DFT results

B2 Fe5 Si1 Ti2 [P4/mbm] | r2SCAN | magnetic moment: 0.00 μB per formula unit
As1 Li1 Sn3 Te5 [R3m] | HSE06 | net magnetic moment: 0.00 μB per formula unit
Fe1 K2 Se2 [Ibam] | r2SCAN | net magnetic moment: 0.00 μB/formula unit
MnFeCo3Pd3 [Pmmm] | optB88-vdW (remark: another spin order may be lower) | net moment: 10.87 μB/formula unit
Al2 Zr1 [Fd-3m] | r2SCAN | total magnetic moment: 0.00 μB per formula unit
Ba1 Ir1 P1 [P2_13] | r2SCAN+rVV10 | total spin moment per formula unit: 0.00 μB
Fe2 Pd1 Pt5 [I4/mmm] | BEEF-vdW (remark: not the ground state) | total spin moment: 8.88 μB per formula unit
Al1 F7 Hf1 [P2_1] | r2SCAN | total magnetic moment per formula unit: 0.00 μB